DFT results

[r²SCAN] MoHf6Sb2 [P-62m]: elastic shear modulus = 42.0 GPa, Young's modulus = 113 GPa, Poisson's ratio = 0.35, mass per unit volume = 12.2 g/cm3, bulk modulus B = 123 GPa, universal anisotropy factor AU = 2.4
[r2SCAN+rVV10] Ag2Hg3Ge3S6 [I-4m2]: elastic shear modulus = 12 GPa, Young's modulus = 33 GPa
[r²SCAN] Ni4Ti3Si4 [Immm]: elastic shear modulus = 114 GPa, Young's modulus = 284 GPa, Poisson's ratio = 0.25, mass per unit volume = 5.79 g/cm3, bulk modulus B = 188 GPa, universal anisotropy factor AU = 0.06
[r2SCAN+U] CoHoB5O10 [P21/c]: elastic shear modulus = 65 GPa, Young's modulus = 171 GPa
[r²SCAN] Np2Pt2In [P4/mbm]: elastic shear modulus = 36.7 GPa, Young's modulus = 98.3 GPa, Poisson's ratio = 0.34, mass per unit volume = 14.2 g/cm3, bulk modulus B = 103 GPa, universal anisotropy factor AU = 0.24
[r2SCAN+rVV10] W2CuYO8 [P2/c]: elastic shear modulus = 37 GPa, Young's modulus = 99 GPa
[r²SCAN] ZnAuYCa [P4mm]: elastic shear modulus = 29.6 GPa, Young's modulus = 75.4 GPa, Poisson's ratio = 0.27, mass per unit volume = 6.93 g/cm3, bulk modulus B = 55.7 GPa, universal anisotropy factor AU = 0.13
[r²SCAN] SrMgIrZn [R3m]: elastic shear modulus = 22.7 GPa, Young's modulus = 60.2 GPa, Poisson's ratio = 0.32, mass per unit volume = 6.49 g/cm3, bulk modulus B = 52.1 GPa, universal anisotropy factor AU = 0.65